First-principles data

Q: What does DFT-r2SCAN give for TaVSiC3 (P3m1, no. 156)?
A: The unit-cell volume (6 atoms) is 71.45 Å³ and the volume per atom is 11.91 Å³.

Task: estimate the DFT-r2SCAN result for CaSc2Se4 (Fd-3m, no. 227).
Answer: unit-cell volume 1533 Å³ and number of atoms in the cell 56